* BaPtIn$_2$Ge in I4mm, no. 107: r²SCAN energy above the convex hull 0.0 meV per atom, cohesive energy 4.00 eV atom⁻¹, density of states at the Fermi level 0.42 per eV per atom, bare linear specific-heat coefficient γ$_b$ 4.90 mJ/(mol K²), ρ 8.43 g/cm³, E$_{form}$ (SOC) -0.717 eV atom⁻¹